{"formula": "K3Ca2NpO6", "sg": "C2/m", "xc": "r2SCAN+U", "electric field gradient Vzz at Ca [×10²¹ V/m²]": 2.98, "asymmetry parameter of the electric field gradient at Ca": 0.11, "magnitude of the Ca quadrupole coupling constant [MHz]": 2.94, "highest pure quadrupole resonance frequency of calcium [MHz]": 0.629}
{"formula": "triclinic LaCuW2O8", "sg": "P-1", "xc": "DFT (r2SCAN)", "electric field gradient Vzz at La [×10²¹ V/m²]": 15.0, "asymmetry parameter of the electric field gradient at La": 0.37, "magnitude of the La quadrupole coupling constant [MHz]": 74.8, "highest pure quadrupole resonance frequency of lanthanum [MHz]": 15.8, "electric field gradient Vzz at Cu [×10²¹ V/m²]": -8.80, "asymmetry parameter of the electric field gradient at Cu": 0.49}
{"formula": "tetragonal YSc2SiC", "sg": "P4/mmm", "xc": "DFT (r2SCAN)", "electric field gradient Vzz at Y [×10²¹ V/m²]": -21.8, "asymmetry parameter of the electric field gradient at Y": 0.00, "electric field gradient Vzz at Sc [×10²¹ V/m²]": -13.3, "asymmetry parameter of the electric field gradient at Sc": 0.00, "magnitude of the Sc quadrupole coupling constant [MHz]": 70.6, "highest pure quadrupole resonance frequency of scandium [MHz]": 15.1}
{"formula": "Ir3Te2Se4", "sg": "C2/m", "xc": "DFT (r2SCAN)", "electric field gradient Vzz at Te [×10²¹ V/m²]": 24.4, "asymmetry parameter of the electric field gradient at Te": 0.22}
{"formula": "KCeON", "sg": "R3m", "xc": "DFT (r2SCAN)", "electric field gradient Vzz at K [×10²¹ V/m²]": -2.95, "asymmetry parameter of the electric field gradient at K": 0.00, "magnitude of the K quadrupole coupling constant [MHz]": 4.31, "highest pure quadrupole resonance frequency of potassium [MHz]": 2.15, "electric field gradient Vzz at Ce [×10²¹ V/m²]": 27.2, "asymmetry parameter of the electric field gradient at Ce": 0.00}
{"formula": "hexagonal Hf3CoPd2Al3", "sg": "P-62m", "xc": "DFT (r2SCAN)", "electric field gradient Vzz at Hf [×10²¹ V/m²]": 5.06, "asymmetry parameter of the electric field gradient at Hf": 0.36, "magnitude of the Hf quadrupole coupling constant [MHz]": 413, "highest pure quadrupole resonance frequency of hafnium [MHz]": 87.2, "electric field gradient Vzz at Co [×10²¹ V/m²]": 4.05, "asymmetry parameter of the electric field gradient at Co": 0.00}
{"formula": "tetragonal Ba2Au4In3Bi", "sg": "P-4m2", "xc": "DFT (r2SCAN)", "electric field gradient Vzz at Ba [×10²¹ V/m²]": -1.58, "asymmetry parameter of the electric field gradient at Ba": 0.32, "magnitude of the Ba quadrupole coupling constant [MHz]": 9.04, "highest pure quadrupole resonance frequency of barium [MHz]": 4.60, "electric field gradient Vzz at Bi [×10²¹ V/m²]": -39.5, "asymmetry parameter of the electric field gradient at Bi": 0.00}
{"formula": "monoclinic Cs4RuO5", "sg": "C2", "xc": "DFT (r2SCAN)", "electric field gradient Vzz at Ru [×10²¹ V/m²]": -25.8, "asymmetry parameter of the electric field gradient at Ru": 0.13, "magnitude of the Ru quadrupole coupling constant [MHz]": 287, "highest pure quadrupole resonance frequency of ruthenium [MHz]": 85.7}
{"formula": "Rh3Pd", "sg": "P4/mmm", "xc": "DFT (r2SCAN)", "electric field gradient Vzz at Pd [×10²¹ V/m²]": 1.75, "asymmetry parameter of the electric field gradient at Pd": 0.00, "magnitude of the Pd quadrupole coupling constant [MHz]": 28.0, "highest pure quadrupole resonance frequency of palladium [MHz]": 8.40}
{"formula": "Pd2Cu", "sg": "P63/mmc", "xc": "DFT (r2SCAN)", "electric field gradient Vzz at Cu [×10²¹ V/m²]": 0.70, "asymmetry parameter of the electric field gradient at Cu": 0.00, "magnitude of the Cu quadrupole coupling constant [MHz]": 3.73, "highest pure quadrupole resonance frequency of copper [MHz]": 1.86}
{"formula": "C15H13Cl4N3Zn", "sg": "Imm2", "xc": "r2SCAN+rVV10", "electric field gradient Vzz at Zn [×10²¹ V/m²]": -1.43, "asymmetry parameter of the electric field gradient at Zn": 0.25, "magnitude of the Zn quadrupole coupling constant [MHz]": 4.23, "highest pure quadrupole resonance frequency of zinc [MHz]": 1.25}
{"formula": "Pd2CuSn", "sg": "Pmmn", "xc": "DFT (r2SCAN)", "electric field gradient Vzz at Pd [×10²¹ V/m²]": -2.15, "asymmetry parameter of the electric field gradient at Pd": 0.65, "magnitude of the Pd quadrupole coupling constant [MHz]": 34.3, "highest pure quadrupole resonance frequency of palladium [MHz]": 9.61, "electric field gradient Vzz at Cu [×10²¹ V/m²]": 1.33, "asymmetry parameter of the electric field gradient at Cu": 0.24}